Calculated properties

DFT (PBE) run on LiAlPb2O6 (Pmm2) finished: unit cell volume (10 atoms) = 140.5 Å³
DFT (PBE) run on BaSeS (Cc) finished: unit cell volume (Z = 4) = 386.3 Å³
r2SCAN meta-GGA run on Sc6BiO12 (R-3, #148) finished: unit cell volume (hexagonal axes) = 671.2 Å³, number of atoms in the cell = 57
B3LYP run on Cs2AgInCl6 double perovskite (Fm-3m) finished: unit cell volume = 1258 Å³, number of atoms in the cell = 40
r2SCAN meta-GGA run on NbFeGe2 (P4/nmm, #129) finished: unit cell volume (8 atoms) = 122.4 Å³
DFT (PBEsol) run on WPtCu (P4/nmm, #129) finished: unit cell volume (6 atoms) = 84.02 Å³
r2SCAN+U run on MgCoO3 (P-1, #2) finished: unit cell volume = 93.70 Å³, number of atoms in the cell = 10, volume per atom = 9.370 Å³
r2SCAN meta-GGA run on YMo2N3 (P-31m) finished: unit cell volume (36 atoms) = 439.2 Å³
DFT (PBE) run on B1 LiBr finished: unit cell volume = 167.1 Å³, number of formula units Z = 4
HISS run on HfGe2 (Cmcm, #63) finished: unit cell volume (12 atoms) = 211.0 Å³
PET-OMat-S (machine-learned potential) run on ZrTi2Nb6 (C2/m, #12) finished: unit cell volume = 333.6 Å³, number of atoms in the cell = 18
r2SCAN+SOC run on TaSi2C3 (P3m1) finished: unit cell volume = 69.72 Å³, number of atoms in the cell = 6
HSE06 hybrid DFT run on HfZr5Ga3N3 (Cm, #8) finished: unit cell volume = 382.5 Å³, number of formula units Z = 2
vdW-DF-C09 run on SrKTlO2 (C2/m) finished: unit cell volume = 412.0 Å³, number of atoms in the cell = 20, volume per atom = 20.60 Å³
r2SCAN+rVV10 run on Nb2PtTe6 (C2/m, #12) finished: unit cell volume (18 atoms) = 491.8 Å³
r2SCAN+rVV10 run on Mo5S16 (P1, #1) finished: unit cell volume (21 atoms) = 462.8 Å³